When the (010) surface of Er₃Ru₂Ge₂Si [Cmcm] is calculated with RPBE, the RPBE molecular adsorption energy of N₂ is -0.63 eV.